First-principles data

Crystal & Space group & System & Theory & Remark & Result \\
\hline
ScTaS$_{4}$ & P2/m, monoclinic & CB electrons & r2SCAN+SOC & The undoped crystal's own electrons and holes change the coefficient by 10 μV/K or more up to 10¹⁹ per cm³ at 600 K and up to 10²⁰ at 900 K, and the second set's often at heavier doping and lower temperature too. Those values hang on the gap, and on giving electrons and holes the same relaxation time. r2SCAN usually makes a gap too narrow. HSE06 gives these bands a gap of 0.70 eV & Seebeck coefficient S at T = 600 K and doping concentration 1e+18 cm⁻³ -108 μV K⁻¹; Seebeck coefficient S at T = 600 K and doping concentration 1e+19 cm⁻³ -278 μV K⁻¹; Seebeck coefficient S at T = 600 K and doping concentration 1e+20 cm⁻³ -246 μV K⁻¹; Seebeck coefficient S at T = 600 K and doping concentration 1e+21 cm⁻³ -73 μV K⁻¹ \\
Sr$_{2}$Hf$_{3}$O$_{8}$ & C2/m, monoclinic & holes & r2SCAN+SOC & - & Seebeck coefficient S at T = 600 K and doping concentration 1e+18 cm⁻³ 776 μV K⁻¹; Seebeck coefficient S at T = 600 K and doping concentration 1e+19 cm⁻³ 578 μV K⁻¹; Seebeck coefficient S at T = 600 K and doping concentration 1e+20 cm⁻³ 380 μV K⁻¹; Seebeck coefficient S at T = 600 K and doping concentration 1e+21 cm⁻³ 188 μV K⁻¹ \\
L12 Pd$_{3}$Sn & Pm$\bar{3}$m, cubic & holes & r2SCAN+SOC & The undoped crystal's own electrons and holes change the coefficient by 10 μV/K or more up to 10²¹ per cm³ at 300 K, up to 10²¹ at 600 K and up to 10²¹ at 900 K, and the second set's often at heavier doping and lower temperature too. Those values hang on the overlap, and on giving electrons and holes the same relaxation time & Seebeck coefficient S at T = 600 K and doping concentration 1e+18 cm⁻³ 63 μV K⁻¹; Seebeck coefficient S at T = 600 K and doping concentration 1e+19 cm⁻³ 63 μV K⁻¹; Seebeck coefficient S at T = 600 K and doping concentration 1e+20 cm⁻³ 65 μV K⁻¹; Seebeck coefficient S at T = 600 K and doping concentration 1e+21 cm⁻³ 66 μV K⁻¹ \\
CaP & P$\bar{6}$2m, hexagonal & CB electrons & r2SCAN+SOC & The undoped crystal's own electrons and holes change the coefficient by 10 μV/K or more up to 10¹⁸ per cm³ at 600 K and up to 10¹⁹ at 900 K, and the second set's often at heavier doping and lower temperature too. Those values hang on the gap, and on giving electrons and holes the same relaxation time. r2SCAN usually makes a gap too narrow. HSE06 gives these bands a gap of 0.97 eV & Seebeck coefficient S at T = 600 K and doping concentration 1e+18 cm⁻³ -574 μV K⁻¹; Seebeck coefficient S at T = 600 K and doping concentration 1e+19 cm⁻³ -411 μV K⁻¹; Seebeck coefficient S at T = 600 K and doping concentration 1e+20 cm⁻³ -229 μV K⁻¹; Seebeck coefficient S at T = 600 K and doping concentration 1e+21 cm⁻³ -107 μV K⁻¹ \\
RbNaS & P4/nmm, tetragonal & CB electrons & r2SCAN+SOC & - & Seebeck coefficient S at T = 600 K and doping concentration 1e+18 cm⁻³ -432 μV K⁻¹; Seebeck coefficient S at T = 600 K and doping concentration 1e+19 cm⁻³ -239 μV K⁻¹; Seebeck coefficient S at T = 600 K and doping concentration 1e+20 cm⁻³ -85 μV K⁻¹ \\
TlAs$_{2}$O$_{6}$ & P$\bar{3}$1m, trigonal & CB electrons & HSE06+SOC & - & Seebeck coefficient S at T = 600 K and doping concentration 1e+18 cm⁻³ -430 μV K⁻¹; Seebeck coefficient S at T = 600 K and doping concentration 1e+19 cm⁻³ -238 μV K⁻¹; Seebeck coefficient S at T = 600 K and doping concentration 1e+20 cm⁻³ -85 μV K⁻¹ \\
Ag$_{2}$CdSnSe$_{3}$S & Cm, monoclinic & holes & r2SCAN+SOC & The undoped crystal's own electrons and holes change the coefficient by 10 μV/K or more up to 10¹⁹ per cm³ at 600 K and up to 10²⁰ at 900 K, and the second set's often at heavier doping and lower temperature too. Those values, of which some even have their sign reversed, hang on the gap, and on giving electrons and holes the same relaxation time. r2SCAN usually makes a gap too narrow. HSE06 gives these bands a gap of 0.81 eV & Seebeck coefficient S at T = 600 K and doping concentration 1e+18 cm⁻³ -77 μV K⁻¹; Seebeck coefficient S at T = 600 K and doping concentration 1e+19 cm⁻³ 370 μV K⁻¹; Seebeck coefficient S at T = 600 K and doping concentration 1e+20 cm⁻³ 258 μV K⁻¹; Seebeck coefficient S at T = 600 K and doping concentration 1e+21 cm⁻³ 126 μV K⁻¹ \\
γ-GaSe & - & CB electrons & r2SCAN+SOC & - & Seebeck coefficient S at T = 600 K and doping concentration 1e+18 cm⁻³ -616 μV K⁻¹; Seebeck coefficient S at T = 600 K and doping concentration 1e+19 cm⁻³ -420 μV K⁻¹; Seebeck coefficient S at T = 600 K and doping concentration 1e+20 cm⁻³ -238 μV K⁻¹; Seebeck coefficient S at T = 600 K and doping concentration 1e+21 cm⁻³ -86 μV K⁻¹ \\
MgZn$_{2}$O$_{3}$ & Imm2, orthorhombic & CB electrons & r2SCAN+SOC & - & Seebeck coefficient S at T = 600 K and doping concentration 1e+18 cm⁻³ -417 μV K⁻¹; Seebeck coefficient S at T = 600 K and doping concentration 1e+19 cm⁻³ -226 μV K⁻¹; Seebeck coefficient S at T = 600 K and doping concentration 1e+20 cm⁻³ -78 μV K⁻¹ \\
AuCa2N & No. 63 & positive charge carriers (holes) & r2SCAN+SOC & The undoped crystal's own electrons and holes change the coefficient by 10 μV/K or more up to 10²⁰ per cm³ at 300 K, up to 10²⁰ at 600 K and up to 10²¹ at 900 K, and the second set's often at heavier doping and lower temperature too. Those values, of which some even have their sign reversed, hang on the overlap, and on giving electrons and holes the same relaxation time. r2SCAN can close a real gap. HSE06 gives these bands no gap & Seebeck coefficient S at T = 600 K and doping concentration 1e+19 cm⁻³ 5 μV K⁻¹; Seebeck coefficient S at T = 600 K and doping concentration 1e+20 cm⁻³ 28 μV K⁻¹; Seebeck coefficient S at T = 600 K and doping concentration 1e+21 cm⁻³ 32 μV K⁻¹ \\
Al$_{2}$TiO$_{5}$ & Cmc2$_{1}$, orthorhombic & holes & HSE06+SOC & - & Seebeck coefficient S at T = 600 K and doping concentration 1e+18 cm⁻³ 824 μV K⁻¹; Seebeck coefficient S at T = 600 K and doping concentration 1e+19 cm⁻³ 626 μV K⁻¹; Seebeck coefficient S at T = 600 K and doping concentration 1e+20 cm⁻³ 428 μV K⁻¹; Seebeck coefficient S at T = 600 K and doping concentration 1e+21 cm⁻³ 236 μV K⁻¹ \\
BeP2 & C2/c & electrons & HSE06+SOC & - & Seebeck coefficient S at T = 600 K and doping concentration 1e+18 cm⁻³ -625 μV K⁻¹; Seebeck coefficient S at T = 600 K and doping concentration 1e+19 cm⁻³ -428 μV K⁻¹; Seebeck coefficient S at T = 600 K and doping concentration 1e+20 cm⁻³ -237 μV K⁻¹; Seebeck coefficient S at T = 600 K and doping concentration 1e+21 cm⁻³ -92 μV K⁻¹ \\